1. Cd2 S3 Te2 Zn3 [R3m, no. 160]: MACE-MPA-0 (machine-learned potential) bulk modulus 47 GPa
2. Pm-3m PdCu3(100) on R-3m Sb2Te3(0001): r2SCAN+rVV10 shortest distance across 2.49 Å, interface dipole 0.58 eV
3. Ba4B2ON4 [Cmce], Co on Ba's site, site 8f at 0 0.19 0.31, in the growth that favours it most: r2SCAN with HSE06 band edges formation energy with Fermi level in mid gap 3.01 eV
4. Zr2AlN MAX phase, spin-orbit: if heavy: r2SCAN meta-GGA resistivity at 300 K of a square wire 8 nm wide in r2SCAN, with any correction for spin-orbit coupling 37.4 μΩ cm
5. actinium indium oxide AcInO3 [Pnma, no. 62]: r2SCAN meta-GGA electron density of states mass 0.36 m_e, effective density of conduction states at 300 K 5.3e+18 per cm³, distance to the next conduction band 2.44 eV, hole mass 1.4 m_e, hole density of states mass 2.4 m_e, effective density of valence states at 300 K 9.3e+19 per cm³
6. yttrium bismuth selenide Y4BiSe3 [Cmmm, no. 65]: r2SCAN+rVV10 (remark: metallic, and in good metals electrons carry most of the heat) bulk over shear modulus 1.87, longitudinal sound speed 4.53 km/s, transverse sound speed 2.53 km/s, mean sound speed 2.82 km/s, Debye temperature 285 K, minimum lattice thermal conductivity 0.62 W/(m K)
7. KAgPd2F8 [P2/m]: r2SCAN meta-GGA energy above hull 64 meV/atom, cohesive energy 3.28 eV/atom, density 4.55 g/cm³
8. Ag1 Bi2 F1 S3 [P2_1/m, no. 11]: r2SCAN meta-GGA electron density of states mass 0.63 m_e, effective density of conduction states at 300 K 1.3e+19 per cm³, distance to the next conduction band 0.52 eV, hole mass 0.70 m_e, hole density of states mass 2.8 m_e, effective density of valence states at 300 K 1.2e+20 per cm³
9. xenon(II) fluoride [I4/mmm, no. 139]: r2SCAN+rVV10 density 4.65 g/cm³, energy above competing phases -22 meV/atom, cohesive energy 1.29 eV/atom [experiment: density 4.32 g/cm³ (body-centred tetragonal, 298 K)]
10. Sr3MgNb2O9 [P-3m1]: r2SCAN meta-GGA (remark: has imaginary modes) most imaginary phonon frequency -134 cm-1, highest phonon frequency 861 cm-1, highest longitudinal phonon frequency at gamma 857 cm-1
11. C3H10CdCl2O2S [Pna21]: r2SCAN+rVV10 bulk modulus 14 GPa
12. Br12 Ge1 Mg5 [C2/m, no. 12]: HSE06 hybrid DFT theoretical band gap 4.2 eV
13. Ta-Pd compound TaPd [P4/nmm, no. 129], +1.5% biaxial strain in the (001) plane: HISS lowest optical phonon at the zone centre (negative if imaginary) 140.9 cm⁻¹
14. barium platinum phosphide Ba4PtP [P2/m, no. 10]: r2SCAN+rVV10 volume 47 Å³ per atom
15. As2 Ba2 Fe1 O6 [C2/m, no. 12]: r2SCAN+U bulk modulus 40 GPa
16. wurtzite aluminium arsenide [P6_3mc, no. 186], vacancy on the aluminum sublattice (V_Al), in the growth that favours it most: r2SCAN with HSE06 band edges (remark: further charges may be stable) formation energy with Fermi level in mid gap 2.47 eV
17. silver mercury iridium fluoride Ag2HgIrF8 [P2/m, no. 10]: r2SCAN meta-GGA net magnetic moment 0.0 μB per atom
18. K1 N2 P1 [Fd-3m, no. 227]: r2SCAN meta-GGA lowest optical phonon at the zone centre (negative if imaginary) -218.7 cm⁻¹
19. C14H22CoN4O12 [P-1, no. 2]: HSE06 hybrid DFT theoretical band gap 4.0 eV
20. strontium metagermanate [C2/c, no. 15], conduction-band electrons: HSE06 + spin-orbit coupling Seebeck coefficient at 300 K (doping 1e+18 per cm³) -382 μV/K, Seebeck coefficient at 300 K (doping 1e+19 per cm³) -193 μV/K, Seebeck coefficient at 300 K (doping 1e+20 per cm³) -58 μV/K
21. Ga2Si2O7 [P21/c], at 300 K: r2SCAN meta-GGA lattice thermal conductivity within one 100 nm grain (a) 5.7 W/(m K), lattice thermal conductivity within one 100 nm grain (b) 5.6 W/(m K), lattice thermal conductivity within one 100 nm grain (c) 5.3 W/(m K)
22. Pd3PtB2 [Pm]: r2SCAN meta-GGA states at the Fermi level 0.27 per eV per atom
23. Rh-In compound RhIn2 [P4/mmm, no. 123]: GGA-PBEsol density 8.872 g/cm³, mean distance to the nearest neighbour 2.727 Å, lattice constant a 4.561 Å, lattice constant c 2.991 Å, shortest distance from Rh to another atom 2.727 Å
24. cuprous azide [I4_1/a, no. 88]: rVV10 formation energy 0.5 eV per atom [experiment: formation enthalpy 0.7288 eV/atom]
25. S2 Sc2 Se1 [Immm, no. 71], carriers: holes: a model fitted to full electron-phonon transport (PBEsol, on bands fitted to HSE06's, with spin-orbit coupling) (remark: not converged) best power factor with holes, as a mean over directions, by a model fitted to full matrix elements 4.0 μW/(cm K²)
26. Sc-Ru-Al compound ScRu2Al10 [Cmcm, no. 63]: r2SCAN meta-GGA states at the Fermi level 0.29 per eV per atom
27. Au1 O8 Pt1 S2 [C2/m, no. 12]: r2SCAN meta-GGA gap slope with pressure -65.5 meV/GPa, theoretical gap slope with log volume 1.78 eV, log moment slope with log volume 0.12, hydrostatic bulk modulus 27.2 GPa
28. CaBe2(PO4)2 [P21/c]: r2SCAN meta-GGA elastic constant (C11) 179 GPa, elastic constant (C12) 57.1 GPa, elastic constant (C13) 63.5 GPa, elastic constant (C22) 194 GPa, elastic constant (C23) 62.6 GPa, elastic constant (C33) 118 GPa
29. Bi1 In2 Sb1 Te6 [Pm, no. 6], -1.5% biaxial strain in the (001) plane: r2SCAN+D3(BJ) lattice constant a 7.324 Å, lattice constant b 4.236 Å, lattice constant c 10.67 Å, density 6.837 g/cm³, mean distance to the nearest neighbour 2.951 Å, shortest distance from In to its first shell of neighbours 2.859 Å
30. As2 O6 Pb1 [P-31m, no. 162], manganese-for-arsenic substitution (Mn_As): r2SCAN with HSE06 band edges (remark: further charges may be stable) unpaired electrons (charge 0) 2, unpaired electrons (charge -1) 3, unpaired electrons (charge -2) 4
31. C2A [Ima2, no. 46], magnesium-for-aluminum substitution (Mg_Al), site 4a at 0 0 0.49, in the growth that favours it most: r2SCAN with HSE06 band edges (remark: further charges may be stable) formation energy with Fermi level in mid gap -0.57 eV
32. Sr4IrZn3 [Pmm2]: r2SCAN meta-GGA volume 30 Å³ per atom